DFT results

## AcCdIO6 [P312]
r²SCAN results
in-plane (ab) hole effective mass: 6.5 m0
hole effective mass along [001]: 5.8 m0

## I4/mmm Ba4As2O(001)/I-42d SiO2(110)
r2SCAN+rVV10 results
closest atomic contact across the interface: 2.29 angstrom
interfacial dipole: -2.18 eV

## GaPSSe3 [P1], (001) plane strained biaxially by +1.5%, remaining dimensions unchanged
PBEsol results
lowest ω_opt(Γ) (< 0 if imaginary): 51.21 cm⁻¹
ε∞ (isotropic average): 7.131
zero-frequency electronic refractive index (directional average): 2.671

## PdSe2 [P2_1/c]
r2SCAN+rVV10 results
K0: 42 GPa

## elpasolite Cs2KBiF6
HSE06 results
valence-band Nv*K* at the HSE06 level: 3.0
HSE06 hole effective mass along the lightest direction: 3.33 m0
mh* in the heaviest direction (HSE06): 3.33 m0
min[E_VB1(k) − E_VB2(k)] for the top two valence bands near the VBM (HSE06): 2.58 eV
assured p-type complexity factor at the HSE06 level: 3.0
assured HSE06 hole DOS effective mass: 6.93 m0

## ordered AgInSe1.5S0.5 [C2], electron transport
r2SCAN + spin-orbit coupling results
remark: The undoped crystal's own electrons and holes change the coefficient by 10 μV/K or more up to 10¹⁸ per cm³ at 900 K, and the second set's often at heavier doping and lower temperature too. Those values hang on the gap, and on giving electrons and holes the same relaxation time. r2SCAN usually makes a gap too narrow. HSE06 gives these bands a gap of 1.15 eV
thermopower S with 1e+18 carriers/cm³ at 900 K: -312 μV K⁻¹
thermopower S with 1e+19 carriers/cm³ at 900 K: -181 μV K⁻¹
thermopower S with 1e+20 carriers/cm³ at 900 K: -68 μV K⁻¹

## Ni7SbAs2 [I4/mmm]
r²SCAN results
reflectance at 450 nm: 39 %
reflectance at 550 nm: 54 %
reflectance at 633 nm: 57 %
reflectance at 650 nm: 57 %

## Li2PtH6 [Fm-3m], electrons
HSE06 + spin-orbit coupling results
thermopower S with 1e+18 carriers/cm³ at 900 K: -615 μV K⁻¹
thermopower S with 1e+19 carriers/cm³ at 900 K: -417 μV K⁻¹
thermopower S with 1e+20 carriers/cm³ at 900 K: -225 μV K⁻¹
thermopower S with 1e+21 carriers/cm³ at 900 K: -75 μV K⁻¹

## SnTaV2O8 [Cmmm]
r2SCAN+U results
interband part of Im ε(ω) at a photon energy of 0.5 eV: 2.4
interband part of Im ε(ω) at a photon energy of 0.75 eV: 0.83
interband part of Im ε(ω) at a photon energy of 1 eV: 0.86
interband part of Im ε(ω) at a photon energy of 1.25 eV: 0.59
interband part of Im ε(ω) at a photon energy of 1.5 eV: 0.47
interband part of Im ε(ω) at a photon energy of 2 eV: 0.61

## La2Pd4Zn5 [Fmmm]
r²SCAN results
DOS at EF: 0.43 per eV per atom

## C16H14Cl3N3O [P-1]
r2SCAN+rVV10 results
hole eff. mass (11° from [01−1]): 1.8 m0
hole eff. mass (19° from [111]): 11 m0
hole eff. mass (17° from [1−1−1]): 48 m0

## Pd5CuAs [P4/mmm]
r²SCAN results
interband part of Im ε(ω) at a photon energy of 0.5 eV: 42
interband part of Im ε(ω) at a photon energy of 0.75 eV: 37
interband part of Im ε(ω) at a photon energy of 1 eV: 40
interband part of Im ε(ω) at a photon energy of 1.25 eV: 35
interband part of Im ε(ω) at a photon energy of 1.5 eV: 23
interband part of Im ε(ω) at a photon energy of 2 eV: 16